CeSi2 [I41/amd]; GGA-PBEsol; log₁₀ T_Kondo (in K): 3.0; probability of the Ce 4f⁰ configuration (Kondo model): 13 %; energy-averaged 4f-shell hybridization (−3 eV ≤ E − EF ≤ 0): 96 meV